crystal & space group & functional & La 5d projected DOS at the Fermi level (states/eV per La atom) & La 4f projected DOS at the Fermi level (states/eV per La atom) & Fe 3d projected DOS at the Fermi level (states/eV per Fe atom) & Ru 4d projected DOS at the Fermi level (states/eV per Ru atom) \\
\hline
La$_2$FeRu$_2$ & Immm & r2SCAN & 0.37 & 0.040 & 0.33 & 0.39 \\